Calculated properties

Compound & Space group & Theory & Computed electronic band gap [eV] \\
\hline
KTl$_{3}$Cr$_{2}$O$_{8}$ & P-3m1, #164 & DFT-HSE06 & 3.3 \\